Ba3Mg2Ag2Au4 (P-3m1) by DFT (r2SCAN) -> mean Bader charge (Ba) 1.31 e, mean Bader charge (Mg) 1.36 e, mean Bader charge (Ag) -0.39 e, mean Bader charge (Au) -1.47 e
AlTaHfC (P-6m2, hexagonal) by DFT-LDA -> magnetic moment 0.00 μB per atom
Cu2BS3 (Cc), at 600 K by DFT (r2SCAN) -> median free path (heat carriers) 58 nm, median speed (heat carriers) 3.1 km/s, median lifetime (heat carriers) 16 ps
GaPt<sub>2</sub>Sb (P-6m2, hexagonal) by DFT (r2SCAN) -> states at Fermi level with spin-orbit coupling 0.36 per eV per atom
barium aluminum niobate (Fm-3m, cubic), uniaxially strained by +1.2% along [111] by hybrid DFT (HSE06) -> calculated band gap 4.45 eV
scandium monogermanide (I4<sub>1</sub>/amd, tetragonal) by DFT (r2SCAN) -> volume 19.1 Å³ per atom
CuAgSe<sub>2</sub> (Immm, orthorhombic) by r2SCAN+rVV10 -> nearest neighbours (Cu–Se) 2.41 Å, nearest neighbours (Ag–Se) 2.68 Å
scandium orthovanadate (Cmcm, orthorhombic), N atom occupying an O lattice site, 8g site at (0.24, 0.98, 0.25) by r2SCAN with HSE06 band edges -> transition level above valence band (+1/0) 1.20 eV, transition level below conduction band (+1/0) 3.42 eV, transition level above valence band (0/-1) 2.20 eV, transition level below conduction band (0/-1) 2.43 eV
Mo<sub>3</sub>TiAs<sub>4</sub> (Pm, monoclinic) by DFT (r2SCAN) -> unscreened plasma energy of free electrons 2.62 eV, least unscreened plasma energy over polarisations 2.18 eV, lowest plasmon 21.29 eV, sunlight absorbed by an opaque piece 47 %, daylight through a 10 nm film 26 %, width of hyperbolic range 0.00 eV
PdSrO<sub>3</sub> (Cmcm, orthorhombic), T = 300 K by DFT (r2SCAN) -> cubic forces at classical thermal displacements percent of harmonic 14, four phonon percent of heat carrying phonons scattering 5, tunnelling percent of conductivity 1
Ga<sub>2</sub>Nb<sub>5</sub>As (I4/mcm, tetragonal) by DFT (r2SCAN) -> formation energy -0.54 eV per atom
ScHI<sub>2</sub> (R3m, rhombohedral) by DFT (r2SCAN) -> hole mass (harmonic mean over directions) 1.185 m_e
Hf<sub>3</sub>Sr<sub>4</sub>O<sub>10</sub> (I4/mmm, tetragonal), 1s core orbital of oxygen by hybrid DFT (HSE06) -> binding energy from the valence band top 526.42 eV
PdPrKO<sub>3</sub> (C2/m, monoclinic) by r2SCAN + spin-orbit coupling (remark: The undoped crystal's own electrons and holes change the coefficient by 10 μV/K or more up to 10¹⁸ per cm³ at 600 K and up to 10²⁰ at 900 K, and the second set's often at heavier doping and lower temperature too. Those values, of which some even have their sign reversed, hang on the gap, and on giving electrons and holes the same relaxation time. r2SCAN usually makes a gap too narrow. In the DFT code and without spin-orbit coupling, HSE06 gives these bands a gap of 2.33 eV) -> undoped carriers of each sign (600 K) 2.2e+17 per cm³, undoped carriers of each sign (900 K) 5e+18 per cm³
UY<sub>2</sub>N<sub>3</sub> (Immm, orthorhombic) by DFT (r2SCAN) -> states at Fermi level with spin-orbit coupling 0.37 per eV per atom
Fe<sub>3</sub>Yb<sub>2</sub>Si<sub>5</sub> (P4/mnc, tetragonal) by DFT (r2SCAN) -> mean Bader charge (Yb) 1.36 e, mean Bader charge (Fe) -0.32 e, mean Bader charge (Si) -0.35 e
interface between palladium monosilicide and silicon(111), with interfacial B by r2SCAN with HSE06 band edges (remark: this method failed its lab check) -> electron barrier 0.96 eV, hole barrier 0.16 eV
LuSi (Cmcm) by DFT (PBEsol) (remark: without LO-TO splitting) -> highest zone-center phonon 370 cm⁻¹
Zn<sub>4</sub>Ag<sub>4</sub>Ba (I4/m, tetragonal) by DFT (r2SCAN) -> plasma frequency 4.72 eV, rms Fermi velocity 6.93 ×10⁵ m/s, resistivity times mean free path 17.1 ×10⁻¹⁶ Ω m², lowest plasma frequency 4.23 eV, highest plasma frequency 5.59 eV, resistivity times mean free path along best axis 13.0 ×10⁻¹⁶ Ω m²
rhombohedral BaTiO3 (R3m), Ni on Ba's site by DD-RSH-CAM -> zero phonon line (electron capture at charge +1) 4.07 eV, relaxation energy (electron capture at charge +1) 1.19 eV, mean phonon energy (electron capture at charge +1) 69 meV, lower bound on the Huang Rhys factor (electron capture at charge +1) 17.3, classical barrier to nonradiative capture (electron capture at charge +1) 1.74 eV, emission peak if radiative (electron capture at charge +1) 2.88 eV
In<sub>6</sub>CuRh<sub>5</sub> (P2/m, monoclinic) by DFT (r2SCAN) (remark: metallic, and in good metals electrons carry most of the heat) -> bulk over shear modulus 3.07, longitudinal sound speed 4.59 km/s, transverse sound speed 2.19 km/s, mean sound speed 2.46 km/s, Debye temperature 288 K, minimum lattice thermal conductivity 0.77 W/(m K)
Fe3Pt4Zn (Pmmm) by DFT (r2SCAN) -> electrons per atom (filled shells, Fe 3d) 6.5, band centre from the Fermi level (filled shells, Fe 3d) -3.83 eV, electrons per atom (filled shells, Pt 5d) 9.1, band centre from the Fermi level (filled shells, Pt 5d) -3.92 eV, electrons per atom (filled shells, Zn 3d) 10, band centre from the Fermi level (filled shells, Zn 3d) -7.49 eV
RhRuLa<sub>6</sub> (R-3, rhombohedral) by DFT (r2SCAN) -> field gradient Vzz (La) -6.39 ×10²¹ V/m², field gradient's asymmetry (La) 0.36, quadrupole coupling size (La) 31.8 MHz, highest NQR line (La) 6.73 MHz, field gradient Vzz (Ru) -0.09 ×10²¹ V/m², field gradient's asymmetry (Ru) 0.00
ordered YSe<sub>0.8</sub>S<sub>0.2</sub> (I4/mmm, tetragonal) by r2SCAN+rVV10 -> calculated band gap 0.00 eV
interface between molybdenum disilicide and silicon(110), with interfacial Er by r2SCAN with HSE06 band edges (remark: this method failed its lab check; 4f levels left out) -> electron barrier 0.36 eV, hole barrier 0.76 eV
InSb<sub>4</sub>Te<sub>7</sub> (P-3m1, trigonal) by r2SCAN+D3(BJ) -> volume 32.0 Å³ per atom
non-crystalline Sb<sub>37</sub>Se<sub>63</sub> by r2SCAN+rVV10 (remark: a learned potential made the glass) -> density 5.187 g/cm³, mean bond length 2.645 Å, formation energy -0.161 eV/atom
Mg3Cd3SSe5 (Cm), Bi substituting for Mg (site 2 of 3), 1 in 9 by DFT (r2SCAN) -> substitution energy 3.82 eV
BaSr2Au2 (P21/m) by DFT (r2SCAN) -> interband ε2 (0.5 eV) 41, interband ε2 (0.75 eV) 33, interband ε2 (1 eV) 28, interband ε2 (1.25 eV) 24, interband ε2 (1.5 eV) 18, interband ε2 (2 eV) 8.0
RuCoF<sub>6</sub> (R-3, rhombohedral) by r2SCAN+U -> bulk over shear modulus 1.51, longitudinal sound speed 3.84 km/s, transverse sound speed 2.28 km/s, mean sound speed 2.52 km/s, Debye temperature 324 K, minimum lattice thermal conductivity 0.87 W/(m K)
RbSmSe<sub>2</sub>(10-14) on zinc telluride (110) by r2SCAN+rVV10 with HSE06 band edges (remark: 4f levels left out) -> valence offset (film less substrate) -0.470 eV, conduction offset (film less substrate) 0.00763 eV
CoTlF<sub>6</sub> (R-3, rhombohedral) by BEEF-vdW (remark: doubtful: it includes the strain energy of another functional's geometry) -> formation energy -1.81 eV per atom